Simulation summary

triclinic HgMnO3 [P-1, no. 2]
functional: r2SCAN+U
conduction-band density-of-states effective mass: 1.1 mₑ
Nc at room temperature: 2.8e+19 cm⁻³
separation between the lowest conduction band and the next one of the same spin: 0.46 eV
hole effective mass: 4.7 mₑ
hole density-of-states effective mass: 7.3 mₑ
effective valence band density of states (300 K): 5e+20 cm⁻³

Rb2NaCdCl5 [Cmc21]
functional: r2SCAN+rVV10
conduction-band density-of-states effective mass: 0.52 mₑ
Nc at room temperature: 9.3e+18 cm⁻³
energy offset of the second conduction band from the first: 0.38 eV
hole effective mass: 8.0 mₑ
hole density-of-states effective mass: 12 mₑ
effective valence band density of states (300 K): 1e+21 cm⁻³

rhombohedral MgBr2 [R-3m, no. 166]
functional: r2SCAN+rVV10
conduction-band density-of-states effective mass: 0.30 mₑ
Nc at room temperature: 4e+18 cm⁻³
energy offset of the second conduction band from the first: 1.34 eV
hole effective mass: 1.3 mₑ
hole density-of-states effective mass: 2.5 mₑ
effective valence band density of states (300 K): 1e+20 cm⁻³

Er2(SO4)3 [Pbcn]
functional: r²SCAN
conduction-band density-of-states effective mass: 0.66 mₑ
Nc at room temperature: 1.4e+19 cm⁻³
energy offset of the second conduction band from the first: 0.20 eV
hole effective mass: 11 mₑ
hole density-of-states effective mass: 7.6 mₑ
effective valence band density of states (300 K): 5.2e+20 cm⁻³